Simulation summary

AM05 predicts that Mg2Cd2Se2TeS (P1) has a volume of the unit cell of 224.2 Å³, a number of formula units Z of 1 and a volume per atom of 28.03 Å³.

PET-OMat-S (machine-learned potential) gives Mg4Pt3In (P4/mmm) a volume of the unit cell of 138.0 Å³ and a number of formula units Z of 1.

r²SCAN+U+rVV10 gives santarosaite (CuB2O4) a volume of the unit cell (84 atoms) of 738.4 Å³.

r²SCAN gives ScPt2 (#12) a volume of the unit cell (Z = 4) of 197.2 Å³ and a volume per atom of 16.43 Å³.

GGA-PBEsol gives Ti2SiGeN4O2 (#1) a volume of the unit cell of 147.1 Å³ and a number of formula units Z of 1.

GGA-PBEsol gives KAlTe2 (I-42d) a volume of the unit cell of 562.2 Å³, a number of formula units Z of 4 and a volume per atom of 35.14 Å³.

MACE-MPA-0 (machine-learned potential) predicts that TiGe (#216) has a volume of the unit cell (8 atoms) of 206.3 Å³.

r²SCAN gives LaCu2Sb2 (#129) a volume of the unit cell of 219.5 Å³ and a number of formula units Z of 2.

HSE predicts that TiNb2Sb (P42/mmc) has a volume of the unit cell of 143.3 Å³, a number of atoms in the cell of 8 and a volume per atom of 17.91 Å³.

GGA-PBE gives Pb2ZrTiO6 (#99) a volume of the unit cell of 142.6 Å³ and a number of atoms in the cell of 10.

revPBE gives L10 NiCu a volume of the unit cell (2 atoms) of 23.29 Å³.

r²SCAN predicts that Sr6HfSe8 (#225) has a volume of the unit cell of 1898 Å³, a number of formula units Z of 4 and a volume per atom of 31.63 Å³.

r²SCAN gives Mo4Si (R32) a volume of the unit cell (hexagonal axes, 240 atoms) of 3562 Å³ and a volume per atom of 14.84 Å³.

GGA-PBEsol predicts that Li2MnF4 (#65) has a volume of the unit cell of 156.6 Å³, a number of atoms in the cell of 14 and a volume per atom of 11.18 Å³.

r²SCAN predicts that Sr2AuP (#166) has a volume of the unit cell (hexagonal axes, Z = 3) of 378.4 Å³.

LDA predicts that HfTi3N4 (Cmmm) has a volume of the unit cell of 154.2 Å³ and a number of atoms in the cell of 16.

mBEEF gives K2InCl5 (#5) a volume of the unit cell of 564.2 Å³, a number of formula units Z of 2 and a volume per atom of 35.27 Å³.

MACE-MPA-0 (machine-learned potential) predicts that PdNiSn4 (#123) has a volume of the unit cell of 134.8 Å³ and a number of atoms in the cell of 6.

r²SCAN gives BaThO3 (#74) a volume of the unit cell of 366.8 Å³ and a number of atoms in the cell of 20.

PET-OMat-S+D3(BJ) (machine-learned potential) predicts that B2AsSb (#156) has a volume of the unit cell (Z = 1) of 63.07 Å³.

r²SCAN gives SrNi3Pd2Sb3 (#63) a volume of the unit cell (Z = 4) of 686.9 Å³.

GGA-PBEsol predicts that Ba3ZnSe4 (#167) has a volume of the unit cell (hexagonal axes) of 1503 Å³ and a number of atoms in the cell of 48.

MACE-MPA-0 (machine-learned potential) predicts that TaNbIr2 (#123) has a volume of the unit cell of 64.77 Å³ and a number of formula units Z of 1.

r²SCAN gives ZrSe (#186) a volume of the unit cell (4 atoms) of 96.72 Å³ and a volume per atom of 24.18 Å³.

GGA-PBEsol predicts that PdNiZn2 (#47) has a volume of the unit cell of 50.24 Å³ and a number of atoms in the cell of 4.

WC predicts that RuSi2 (P4/mmm) has a volume of the unit cell of 42.86 Å³ and a number of formula units Z of 1.

PET-OMAD-S (machine-learned potential) predicts that ZrSn2SiO8 (#35) has a volume of the unit cell of 267.5 Å³ and a number of atoms in the cell of 24.

rVV10 gives vulcanite CuTe a volume of the unit cell of 94.66 Å³ and a number of formula units Z of 2.

BEEF-vdW gives orthorhombic CrAs a volume of the unit cell of 131.0 Å³ and a number of atoms in the cell of 8.

r²SCAN predicts that CaIr2In9 (P6/mmm) has a volume of the unit cell of 289.5 Å³ and a number of formula units Z of 1.

GGA-PBEsol gives PbLa2Se3 (P-3m1) a volume of the unit cell of 167.5 Å³, a number of atoms in the cell of 6 and a volume per atom of 27.92 Å³.

GGA-PBEsol gives WSe3 (#221) a volume of the unit cell (Z = 1) of 116.9 Å³.